First-principles data

- SnNi₄Ag in F-43m: PBEsol+DMFT electronic specific-heat coefficient γ 26.868 mJ/(mol K²)
- Mg2Co3Ga in R-3m, +2% biaxial strain in the (0001) plane, other dimensions held: PBEsol+DMFT electronic specific-heat coefficient γ 103.26 mJ/(mol K²)
- Ti3NbGe2 in Pmm2: PET-MAD, harmonic, at constant volume, on a structure that the potential relaxed and DFT didn't harmonic phonon heat capacity at 298 K calculated with a machine-learned potential 137.4 J/(mol K)
- ZnRh₄La₂P₃ in P-4m2: r²SCAN energy above the convex hull 47 meV atom⁻¹, cohesive energy 5.24 eV per atom, DOS(EF) 0.52 per eV per atom, bare Sommerfeld coefficient 12.3 mJ/(mol K²), mass per unit volume 8.23 g/cc
- InRhVO6 in Pmmn: PET-OMat, harmonic, at constant volume, on a structure that the potential relaxed and DFT didn't harmonic phonon heat capacity at 298 K calculated with a machine-learned potential 167.4 J/(mol K)
- NiMgPr₂O₆ in R-3, element: Ni: r²SCAN, harmonic, at constant volume CV(298 K) from r2SCAN harmonic phonons 191 J/(mol K)
- AuAgLa₂Ge₂ in P-6m2: r²SCAN energy above the convex hull 6 meV atom⁻¹, cohesive energy 4.49 eV per atom, DOS(EF) 0.16 per eV per atom, bare Sommerfeld coefficient 2.22 mJ/(mol K²), mass per unit volume 8.36 g/cc, ΔHf (incl. SOC) -0.852 eV per atom
- PdPt2AgO6 in Cmmm, +1.6% biaxial strain in the (001) plane: PBEsol+DMFT electronic specific-heat coefficient γ 13.88 mJ/(mol K²)
- RhMo₂Ta₃ in P4/mmm: PBEsol+DMFT electronic specific-heat coefficient γ 10.710 mJ/(mol K²)
- TbCsSiS₄ in P2₁2₁2₁: r²SCAN+rVV10 50 K vibrational entropy 35.0 J/(mol K), 100 K vibrational entropy 85.4 J/(mol K), 200 K vibrational entropy 167.3 J/(mol K), 298 K vibrational entropy 225.4 J/(mol K), 600 K vibrational entropy 339.5 J/(mol K), 1000 K vibrational entropy 427.0 J/(mol K)
- AgPdSc₂ in Fm-3m: GGA-PBEsol lowest Γ-point phonon frequency excluding acoustic modes (imaginary reported as negative) 66.71 cm-1, average linear CTE at 300 K 14.40 10⁻⁶/K, Grüneisen coefficient at a temperature of 300 K 2.106, heat capacity Cp at 300 K 100.72 J/(mol K), standard entropy at 298.15 K 165.12 J/(mol K)
- PON in I-43m: a learned potential, quasi-harmonic to first order, at constant pressure, without any electrons' part, on a structure that the potential relaxed and DFT didn't constant-pressure heat capacity at 300 K from a machine-learning potential 40.5 J/(mol K)
- Ga₃PtBa₃ in C2/m: r²SCAN energy above the convex hull 77 meV atom⁻¹, cohesive energy 3.50 eV per atom, DOS(EF) 0.46 per eV per atom, bare Sommerfeld coefficient 7.49 mJ/(mol K²), mass per unit volume 6.25 g/cc, ΔHf (incl. SOC) -0.590 eV per atom
- Co3Sn2Ge2 in Immm: PBEsol+DMFT electronic specific-heat coefficient γ 21.322 mJ/(mol K²)
- Cd₁₂Au₇K₂ in P-6: r²SCAN, harmonic, at constant volume CV(298 K) from r2SCAN harmonic phonons 514 J/(mol K)
- PtRhO₂ in R-3m: PBEsol+DMFT electronic specific-heat coefficient γ 1.096 mJ/(mol K²)
- Hf₂S in P-3m1: GGA-PBEsol standard entropy at 298.15 K 99.33 J/(mol K)
- Sn₆Rh₂Ni in P2₁/c: r²SCAN energy above the convex hull 111 meV atom⁻¹, cohesive energy 4.11 eV per atom, DOS(EF) 0.36 per eV per atom, bare Sommerfeld coefficient 7.74 mJ/(mol K²), mass per unit volume 8.86 g/cc, ΔHf (incl. SOC) -0.204 eV per atom
- Sn₂CaO₅ in Cmcm: r²SCAN 50 K vibrational entropy 9.6 J/(mol K), 100 K vibrational entropy 36.8 J/(mol K), 200 K vibrational entropy 100.0 J/(mol K), 298 K vibrational entropy 155.2 J/(mol K), 600 K vibrational entropy 275.2 J/(mol K), 1000 K vibrational entropy 372.8 J/(mol K)
- solid PtIn₂: r²SCAN volumetric change from elements to compound -3.24 %, formation energy -176.1 kJ/mol, energy relative to competing phases -14.4 kJ/mol
- melt-quenched amorphous Sn₀.₄Zn₀.₂₉Al₀.₁₈Ga₀.₁₃Ox: r²SCAN+rVV10 (remark: a learned potential made the glass) vibrational entropy S_vib at 300 K 2.32 k_B per atom, energy of zero-point motion 70.4 meV atom⁻¹
- Co₂Si in Fm-3m: PBEsol+DMFT electronic specific-heat coefficient γ 17.223 mJ/(mol K²)
- Cu₂Ni₁₅Y₂ in R-3m: r²SCAN energy above the convex hull 17 meV atom⁻¹, cohesive energy 4.68 eV per atom, DOS(EF) 1.05 per eV per atom, bare Sommerfeld coefficient 47.3 mJ/(mol K²), mass per unit volume 8.40 g/cc
- Ni2Si in Pmmn, (010) surface, 7.5 Å film: PBEsol+DMFT electronic specific-heat coefficient γ 5.433 mJ/(mol K²)
- CaGeO₃ in Pbca: a learned potential, harmonic, on a structure that the potential relaxed and DFT didn't MLIP ratio of the top to the bottom of the first phonon gap (1 if gapless) 1.28, MLIP zero-point energy E_ZPE 71.9 meV atom⁻¹, MLIP vibrational entropy S_vib at 298 K 94.0 J/(mol K) [lab value: CaGeO3 (triclinic, P-1): standard entropy = 87.4 J/(mol K) (298 K)]
- Ru6CoNi3 in P4mm, -2.4% biaxial strain in the (001) plane: PBEsol+DMFT electronic specific-heat coefficient γ 45.90 mJ/(mol K²)
- YSi₂NbO₈ in I-4m2: r²SCAN lowest Γ-point phonon frequency excluding acoustic modes (imaginary reported as negative) 118.8 cm-1, average linear CTE at 300 K 2.972 10⁻⁶/K, Grüneisen coefficient at a temperature of 300 K 0.749, heat capacity Cp at 300 K 200.3 J/(mol K), standard entropy at 298.15 K 170.6 J/(mol K)
- Pu3PtIn3Ge2 in P-62m: r²SCAN energy above the convex hull 0.0 meV atom⁻¹, cohesive energy 4.07 eV per atom, DOS(EF) 0.79 per eV per atom, bare Sommerfeld coefficient 16.65 mJ/(mol K²), mass per unit volume 11.38 g/cc, ΔHf (incl. SOC) -0.676 eV per atom
- SrBr₃ in Pmmn: r²SCAN+rVV10 energy above the convex hull 33 meV atom⁻¹, cohesive energy 3.38 eV per atom, DOS(EF) 0.11 per eV per atom, bare Sommerfeld coefficient 1.04 mJ/(mol K²), mass per unit volume 4.24 g/cc
- Mg6Cu2In in Immm: r²SCAN energy above the convex hull 22 meV atom⁻¹, cohesive energy 2.36 eV per atom, DOS(EF) 0.31 per eV per atom, bare Sommerfeld coefficient 6.48 mJ/(mol K²), mass per unit volume 3.63 g/cc
- Ru2GeSi in Fm-3m: PBEsol+DMFT electronic specific-heat coefficient γ 1.672 mJ/(mol K²)
- Al₅IrTi₄ in P4/mmm: PBEsol+DMFT electronic specific-heat coefficient γ 28.50 mJ/(mol K²)